{"compound": "tetragonal MgCoPt2", "space_group": "P4/mmm", "method": "r2SCAN", "cohesive energy with SOC [eV atom⁻¹]": 4.61}
{"compound": "La2CuPtO6", "space_group": "C2/m", "method": "r2SCAN", "cohesive energy with SOC [eV atom⁻¹]": 5.64}
{"compound": "KHf(CO3)(PO4)", "space_group": "P21", "method": "r2SCAN", "cohesive energy with SOC [eV atom⁻¹]": 5.98}
{"compound": "K3TaCl2F6", "space_group": "P-3m1", "method": "r2SCAN", "cohesive energy with SOC [eV atom⁻¹]": 4.54}